DFT results

[DFT-PBEsol] monoclinic Ag2HgGeTe2Se2 in C2: unit cell volume (Z = 2) = 452.8 Å³
[DFT-r2SCAN] monoclinic Rh4Pd6CdSi5 in Pm: unit cell volume = 229.3 Å³, number of atoms in the cell = 16
[DFT-r2SCAN] orthorhombic Nb7Ge3 in Pnma: unit cell volume = 694.8 Å³, number of atoms in the cell = 40
[DFT-r2SCAN] monoclinic Sc2Hf3Si4 in P21/c: unit cell volume = 329.9 Å³, number of atoms in the cell = 18
[DFT-PBEsol] cubic ordered Cd0.75Zn0.25S in P-43m: unit cell volume = 186.3 Å³, number of atoms in the cell = 8, volume per atom = 23.29 Å³
[optB86b-vdW] orthorhombic SiH3Cl in Cmc21: unit cell volume (20 atoms) = 332.2 Å³, volume per atom = 16.61 Å³
[DFT-r2SCAN] Rb5K3O4 in Pm: unit cell volume = 262.8 Å³, number of formula units Z = 1, volume per atom = 21.90 Å³
[DFT-r2SCAN] orthorhombic ScAlB4 in Cmmm: unit cell volume (24 atoms) = 224.2 Å³
[r2SCAN+U] Ba8FeNb6O24 in C2/m: unit cell volume (78 atoms) = 1107 Å³, volume per atom = 14.19 Å³
[DFT-HSE06] orthorhombic Ca3AsN: unit cell volume = 428.2 Å³, number of atoms in the cell = 20
[r2SCAN+rVV10] tetragonal Sr3BeN2O in P4/mmm: unit cell volume (7 atoms) = 119.0 Å³
[DFT-PBEsol] orthorhombic Zr3W in Immm: unit cell volume = 162.3 Å³, number of formula units Z = 2